Task: estimate the r2SCAN meta-GGA result for MgNbTeO₆ (P3̄1c, No. 163).
Answer: density of states at the Fermi level 0.085 per eV per atom

Q: What does r2SCAN meta-GGA give for Y₇Rh₆Sn₂₃ (P3̄m1, No. 164)?
A: The density of states at the Fermi level is 0.20 per eV per atom.

Q: What does r2SCAN meta-GGA give for MgHf₄Co₅ (P4/mmm, No. 123)?
A: The density of states at the Fermi level is 0.30 per eV per atom.

Task: estimate the r2SCAN+rVV10 result for BaAuN (C2/m, No. 12).
Answer: density of states at the Fermi level 0.14 per eV per atom

Task: estimate the r2SCAN meta-GGA result for Hf₂CoCuSn₂ (P3m1, No. 156).
Answer: density of states at the Fermi level 0.11 per eV per atom

Q: What does r2SCAN meta-GGA give for Zr2NiIr (Amm2)?
A: The density of states at the Fermi level is 0.77 per eV per atom.

Q: What does r2SCAN meta-GGA give for Hf2Mn3Si4 (P21/c)?
A: The density of states at the Fermi level is 0.47 per eV per atom.

Task: estimate the r2SCAN+U result for CuPtO₄ (P2₁/c, No. 14).
Answer: density of states at the Fermi level 0.19 per eV per atom

Q: What does r2SCAN meta-GGA give for Ru4AgGa5 (P4/mmm)?
A: The density of states at the Fermi level is 0.63 per eV per atom.

Q: What does r2SCAN+rVV10 give for K₃Cr₂VTe₆ (C2/m, No. 12)?
A: The density of states at the Fermi level is 0.22 per eV per atom.

Task: estimate the r2SCAN meta-GGA result for In₃(BF₄)₂ (R3̄m, No. 166).
Answer: density of states at the Fermi level 0.15 per eV per atom

Q: What does r2SCAN meta-GGA give for SrPd₃P (P4mm, No. 99)?
A: The density of states at the Fermi level is 0.36 per eV per atom.

Q: What does r2SCAN meta-GGA give for Pd₅Zn₂As (Pbam, No. 55)?
A: The density of states at the Fermi level is 0.34 per eV per atom.

Q: What does r2SCAN meta-GGA give for Sm₃Co₂Ge₃ (Cmcm, No. 63)?
A: The density of states at the Fermi level is 0.33 per eV per atom.

Q: What does r2SCAN meta-GGA give for La₃FeC₃ (Cmcm, No. 63)?
A: The density of states at the Fermi level is 0.33 per eV per atom.

Task: estimate the r2SCAN meta-GGA result for Y6AgSe5 (C2/m).
Answer: density of states at the Fermi level 0.39 per eV per atom